Simulation summary

intermetallic Li4MgNiSn2 (Pmm2, no. 25)
functional: r2SCAN meta-GGA
unit-cell volume: 131.0 Å³
number of formula units Z: 1

Bi2GaSbTe6 (Cm, no. 8)
functional: rVV10
unit cell volume (Z = 4): 1376 Å³

MgBe2B2O6 (Pnnm, no. 58)
functional: DFT (PBEsol)
volume of the conventional unit cell: 167.0 Å³
number of formula units Z: 2

lithium boride LiB6 (F-43m, no. 216)
functional: DFT (PBE)
unit cell volume: 425.6 Å³
number of atoms in the cell: 56

Y3PtCd5 (P-6)
functional: DFT (PBEsol)
conventional cell volume: 203.0 Å³
number of atoms in the cell: 9

hafnium tantalum tungsten nitride Hf3Ta2WN6 (P-6, no. 174)
functional: SevenNet-0 (machine-learned potential)
conventional cell volume (Z = 1): 143.2 Å³

lithium technetium fluoride Li2TcF6 (P4_2/mnm, no. 136)
functional: r2SCAN meta-GGA
volume of the unit cell (Z = 2): 196.6 Å³
volume per atom: 10.92 Å³

K3Rh3Te5Se (Cm, no. 8)
functional: PET-OMat-S (machine-learned potential)
volume of the unit cell (24 atoms): 670.0 Å³

YbH4P2 (I41/amd)
functional: DFT (PBEsol)
unit cell volume: 432.3 Å³
number of atoms in the cell: 28

intermetallic Pd5AuSn2 (Amm2, no. 38)
functional: DFT (PBEsol)
volume of the unit cell: 257.1 Å³
number of formula units Z: 2
volume per atom: 16.07 Å³

cubic CsPbCl3 (Pm-3m, no. 221)
functional: HSE06 hybrid DFT
unit cell volume: 185.8 Å³
number of formula units Z: 1

Sc6In2ON (P4/mmm)
functional: r2SCAN meta-GGA
cell volume: 176.7 Å³
number of atoms in the cell: 10
volume per atom: 17.67 Å³